First-principles data

crystal  space group  method  N(EF) [per eV per atom]
YPt2Ga3  P6/mmm, no. 191  r²SCAN  0.33
La2MoC2  Pnma, no. 62  r²SCAN  0.51
Ca2CuAu6  P-3m1, no. 164  r²SCAN  0.42
Hf4Al3  P6/mmm, no. 191  r²SCAN  0.33